DFT results

* AgNiCo₃Nb (R3m, #160): r2SCAN meta-GGA volume of the conventional unit cell (hexagonal axes, Z = 3) 229.5 Å³
* Ni₅Co₃ (P2/m, #10): r2SCAN meta-GGA conventional cell volume (8 atoms) 84.72 Å³
* Pd₂Ca₃As₄ (C2/m, #12): r2SCAN meta-GGA conventional cell volume (18 atoms) 373.9 Å³
* Ba2EuTaO6 (Fm-3m): r2SCAN meta-GGA volume of the conventional unit cell (40 atoms) 622.4 Å³
* AgPt₈ (I4/mmm, #139): BEEF-vdW unit cell volume (Z = 2) 290.2 Å³
* Pd₃RuSi₂Ge₂ (Pm, #6): PET-MAD-S 1.6 (machine-learned potential) unit cell volume 120.5 Å³, number of formula units Z 1
* MnIO₄ (Pnma, #62): PBE+U conventional cell volume 333.1 Å³, number of atoms in the cell 24, volume per atom 13.88 Å³
* Pt₄W₃Mo (Fmm2, #42): r2SCAN meta-GGA unit-cell volume 488.8 Å³, number of formula units Z 4, volume per atom 15.28 Å³
* Mg₃Ca (P6₃/mmc, #194): DFT (PBEsol) volume of the conventional unit cell 210.2 Å³, number of formula units Z 2
* CdTlAs3O6 (R3): r2SCAN+rVV10 volume of the unit cell (hexagonal axes) 629.1 Å³, number of atoms in the cell 33
* Nb₂BiKO₆ (I-42m, #121): MACE-MPA-0 (machine-learned potential) cell volume 270.4 Å³, number of formula units Z 2, volume per atom 13.52 Å³
* MoAgF₈ (P4₂/m, #84): r2SCAN+U volume of the conventional unit cell 283.0 Å³, number of atoms in the cell 20